Simulation summary

r2SCAN predicts that Co1 Pd2 S4 (Imma) has a mean Co Bader volume of 9.2 Å3, a mean Pd Bader volume of 16.9 Å3 and a mean S Bader volume of 18.6 Å3.
r2SCAN predicts that the Os1 Ta3(111) surface (Pm3̄n) has an E_surf of 3.1 J/m².
r2SCAN predicts that Ge1 Nb8 (Fmmm) has a C44 of 56.5 GPa, a C55 of 30.7 GPa and a C66 of 52.8 GPa.
HSE06 gives the Sr-Sr pair (Sr_{Hf}–Sr_{Hf}) in ordered Hf₀.₅Zr₀.₅O₂ (Pc) (an ordered alloy) a total magnetic moment in charge state -2 of 0 μ_B.